Calculated properties

r2SCAN meta-GGA predicts that monoclinic Cu3SnP4O16 (Pm) has a bulk modulus B of 46 GPa.